First-principles data

Compound	Symmetry	Case	Method	Remark	Result	expt.
orthorhombic lanthanum gallate	-	temp. 600 K	r2SCAN	-	lattice thermal conductivity (a) 2.7 W/(m K); lattice thermal conductivity (b) 2.3 W/(m K); lattice thermal conductivity (c) 2.9 W/(m K)	-
amorphous 61.1SiO<sub>2</sub>-25.7B<sub>2</sub>O<sub>3</sub>-13.2P<sub>2</sub>O<sub>5</sub> (mol%)	-	-	r2SCAN	a learned potential made the glass	static dielectric constant 3.812	-
SnGe	Pmma	(001) surface, 12.3 Å film, hydrogen-capped	LDA	-	surface energy relative to the bulk and H2 molecules 0.520 J/m²	-
CeU<sub>4</sub>O<sub>10</sub>	No. 166	-	r²SCAN+U	-	sizes of spin moments (with spin-orbit coupling, Ce) 0.61 μB; net spin moment (with spin-orbit coupling) 7.60 μB per formula unit	-
lead dioxide (PbO<sub>2</sub>)	No. 141	temp. 300 K	r2SCAN	-	median free path (heat carriers) 13 nm; median speed (heat carriers) 2.1 km/s; median lifetime (heat carriers) 5.5 ps	-
bixbyite indium(III) oxide	No. 206	C<sub>O</sub>–Sn<sub>In</sub> complex	PBE0	at or just beyond a band edge in HSE06	transition level above valence band (0/-1) 3.06 eV; transition level below conduction band (0/-1) 0.24 eV	-
Sr<sub>4</sub>GaTaO<sub>8</sub>	No. 65	negative charge carriers (e⁻)	r²SCAN with spin–orbit coupling	-	highest power factor over relaxation time (with a coefficient of at least 100 microvolt per K, 300 K) 6.4 ×10¹⁰ W/(m K² s)	-
B2S2O9	C2	at 600 K	r²SCAN+rVV10	-	lattice thermal conductivity 5.7 W/(m K); isotopically pure lattice thermal conductivity 5.7 W/(m K); lattice thermal conductivity in 100 nm grains 5.0 W/(m K); lattice thermal diffusivity 1.8 mm²/s; isochoric heat capacity 3.18 MJ/(m³ K); heat capacity weighted anharmonic linewidth percent of frequency 2.1	-
alpha-cristobalite germania(001) surface	-	10.8 Å thick	HSE06	-	surface electron affinity 5.24 eV	-
PbSc<sub>2</sub>Te<sub>4</sub>	No. 12	-	r²SCAN+rVV10	-	volume 32.6 Å³/atom	-
Ag<sub>2</sub>AlBSe<sub>4</sub>	No. 82	-	r2SCAN	-	energy above hull 37 meV/atom; cohesive energy 3.63 eV/atom; density 5.41 g/cm³	-
La<sub>2</sub>O<sub>2</sub>(SeO<sub>3</sub>)	No. 7	-	r2SCAN	-	electrons per atom (filled shells, La 5d) 1.2; band centre from the valence band top (filled shells, La 5d) -2.01 eV; electrons per atom (filled shells, La 4f) 0.2; band centre from the valence band top (filled shells, La 4f) -1.10 eV; electrons per atom (filled shells, Se 4p) 2.1; band centre from the valence band top (filled shells, Se 4p) -5.22 eV	-
AlHfBi	No. 129	with the lattice vectors of MgHfBi	PBEsol	-	lowest optical phonon at the zone centre (negative if imaginary) 54.25 cm⁻¹	-
Pd<sub>6</sub>Pt<sub>3</sub>Al	No. 11	-	r2SCAN	-	resistivity times mean free path along worst axis 12.9 ×10⁻¹⁶ Ω m²	-
V<sub>4</sub>SiC<sub>2</sub>	No. 63	-	r2SCAN	-	mean Bader basin volume (V) 9.2 Å³; mean Bader basin volume (Si) 17.4 Å³; mean Bader basin volume (C) 10.8 Å³	-
orthorhombic yttrium chromite	-	-	r²SCAN+rVV10	-	calculated band gap 2.53 eV	-
MgCl2	-	sheet	PET-MAD-S 1.6 (machine-learned potential)	-	lowest optical phonon at the zone centre (negative if imaginary) 154.1 cm⁻¹	-
NaCu<sub>3</sub>Ru<sub>4</sub>O<sub>12</sub>	No. 204	-	r2SCAN	-	energy of formation -1.13 eV/atom	-
ZrTi<sub>2</sub>Pt<sub>3</sub>Si<sub>3</sub>	No. 156	-	PET-OMat-S (machine-learned potential)	-	volume 17.8 Å³/atom	-
Ac<sub>2</sub>SeSBr<sub>2</sub>	No. 115	-	PET-OMat-S (machine-learned potential)	without LO-TO splitting	top optical phonon 203 cm-1	-
gahnite (zinc aluminate)	-	-	r2SCAN	-	density 4.62 g/cm³; energy above competing phases -66 meV/atom; cohesive energy 5.75 eV/atom	density 4.55 g/cm³ (gahnite, given as specific gravity)
In<sub>1.5</sub>Sc<sub>4.5</sub>WO<sub>12</sub>	No. 148	random solid solution	HSE06	-	calculated band gap with spin-orbit coupling 4.51 eV	-
CoPdF<sub>6</sub>	No. 148	-	r²SCAN+U	-	rms displacement at 298 K (Co, c) 0.081 Å; rms displacement at 298 K (Co, perpendicular to c) 0.081 Å; rms displacement at 298 K (Pd, c) 0.071 Å; rms displacement at 298 K (Pd, perpendicular to c) 0.074 Å; rms displacement at 298 K (F, c) 0.110 Å; rms displacement at 298 K (F, perpendicular to c) 0.104 Å	-
hexagonal GST	-	holes in the valence band	r²SCAN with spin–orbit coupling	The undoped crystal's own electrons and holes change the coefficient by 10 μV/K or more up to 10¹⁸ per cm³ at 300 K, up to 10¹⁹ at 600 K and up to 10²⁰ at 900 K, and the second set's often at heavier doping and lower temperature too. Those values hang on the gap, and on giving electrons and holes the same relaxation time. r2SCAN usually makes a gap too narrow. HSE06 gives these bands a gap of 0.25 eV	Seebeck coefficient at 900 K (doping 1e+20 per cm³) 210 μV/K; Seebeck coefficient at 900 K (doping 1e+21 per cm³) 85 μV/K	-